DFT results

With SevenNet-0 (machine-learned potential), we obtain for ScInGa₂O₆ (space group R3) a volume of the unit cell (hexagonal axes, Z = 3) of 338.2 Å³ and a volume per atom of 11.27 Å³.